Simulation summary

Calculations on delta-Ni2Al3 (space group P-3m1) with optPBE-vdW yield a lowest zone-centre optic mode frequency (negative when imaginary) of 188.0 cm^-1.